Calculated properties

formula	symmetry	theory	remark	result
Nb₂O₈ZnZr	P2, No. 3	DFT-r2SCAN	-	volume of the conventional unit cell 139.7 Å³; number of atoms in the cell 12
In₂MgO₄	Imma, No. 74	DFT-PBEsol	-	volume of the conventional unit cell 351.7 Å³; number of atoms in the cell 28; volume per atom 12.56 Å³
Ga₁₂La₄Mn	Im-3m, No. 229	DFT-r2SCAN	-	volume of the conventional unit cell (Z = 2) 713.7 Å³
Hf5CN4	C2/m	DFT-PBEsol	-	volume of the conventional unit cell (20 atoms) 231.6 Å³; volume per atom 11.58 Å³
InO₃Sc	P6₃/mmc, No. 194	DFT-PBEsol	-	volume of the conventional unit cell (Z = 2) 127.8 Å³; volume per atom 12.78 Å³
Ru₃Si₂	P-3m1, No. 164	PET-OMAD-S (machine-learned potential)	-	volume of the conventional unit cell (5 atoms) 68.48 Å³; volume per atom 13.70 Å³
BrLaO	P4/nmm, No. 129	SevenNet-0 (machine-learned potential)	doubtful: it relaxed to a cell whose proportions differ from the given one's by over 8%	volume of the conventional unit cell 140.5 Å³; number of formula units Z 2
LuY	R-3m, No. 166	DFT-PBEsol	-	volume of the conventional unit cell (hexagonal axes) 173.7 Å³; number of atoms in the cell 6